DFT results

crystal & space group & theory & result \\
\hline
BiNiO3 & P-1 & r²SCAN+U & electrons per atom (filled shells, O 2p) 5.0; band centre from the valence band top (filled shells, O 2p) -3.14 eV \\
La₃Zn₉Ga₂ intermetallic & Immm & r²SCAN & electrons per atom (filled shells, Ga 4s) 1.4; band centre from the Fermi level (filled shells, Ga 4s) -6.27 eV; electrons per atom (filled shells, Ga 4p) 3.0; band centre from the Fermi level (filled shells, Ga 4p) -2.64 eV \\
alpha2-trititanium aluminide & - & r²SCAN & electrons per atom (filled shells, Ti 3d) 2.9; band centre from the Fermi level (filled shells, Ti 3d) -1.16 eV; electrons per atom (filled shells, Al 3p) 2.6; band centre from the Fermi level (filled shells, Al 3p) -2.34 eV \\
C12H12AgK5N2O22S4 & P-1 & r²SCAN+rVV10 & electrons per atom (filled shells, S 3p) 1.5; band centre from the valence band top (filled shells, S 3p) -6.99 eV \\
KMgCrTe3 & P21/m & r²SCAN+rVV10 & electrons per atom (filled shells, Te 5p) 4.9; band centre from the valence band top (filled shells, Te 5p) -2.60 eV \\
Ca₃Au₂Zn₉ intermetallic & Immm & r²SCAN & electrons per atom (filled shells, Au 5d) 9.8; band centre from the Fermi level (filled shells, Au 5d) -4.93 eV; electrons per atom (filled shells, Zn 3d) 10; band centre from the Fermi level (filled shells, Zn 3d) -7.53 eV \\
Y₂Mg₃Ag₂ intermetallic & C2/m & r²SCAN & electrons per atom (filled shells, Y 4d) 2.4; band centre from the Fermi level (filled shells, Y 4d) -1.53 eV; electrons per atom (filled shells, Ag 4d) 9.8; band centre from the Fermi level (filled shells, Ag 4d) -5.43 eV \\
RbTiPo₂ & C2/c & r²SCAN+rVV10 & electrons per atom (filled shells, Rb 4p) 6.0; band centre from the valence band top (filled shells, Rb 4p) -11.63 eV; electrons per atom (filled shells, Ti 3d) 2.8; band centre from the valence band top (filled shells, Ti 3d) -1.27 eV; electrons per atom (filled shells, Po 6p) 4.7; band centre from the valence band top (filled shells, Po 6p) -1.97 eV \\